Simulation summary

Formula & Symmetry & experiment & Method & Remark & Coefficient of the T-linear term in the electronic heat capacity [mJ/(mol K²)] \\
\hline
infinite-layer SrCuO2 & P4/mmm & - & PBEsol+DMFT & - & 2.716 \\
MnFe$_{6}$ & C2/m & - & PBEsol+DMFT & not the ground state & 52.948 \\
VNi$_{4}$Si$_{3}$ & P4/mmm & - & PBEsol+DMFT & - & 14.608 \\
layered perovskite Sr2RuO4 & I4/mmm & Sommerfeld coefficient 38.01 mJ/(mol K²) (normal state) & PBEsol+DMFT & - & 18.368 \\
MgZrPd2 & Fm-3m & - & PBEsol+DMFT & - & 5.636 \\
Cr$_{12}$FeRu$_{2}$ & I4/m & - & PBEsol+DMFT & - & 66.06 \\
IrRhZnGa & F$\bar{4}$3m & - & PBEsol+DMFT & - & 2.456 \\
CoV$_{2}$S$_{6}$ & C2/m & - & PBEsol+DMFT & - & 22.626 \\
TiNb2Al & P42/mmc & - & PBEsol+DMFT & - & 14.496 \\
Ba$_{2}$CuO$_{2}$Se & P4/mmm & - & PBEsol+DMFT & - & 6.396 \\
Fe$_{2}$YO & Imma & - & PBEsol+DMFT & - & 59.92 \\
HfNbInAl & P4mm & - & PBEsol+DMFT & - & 4.400 \\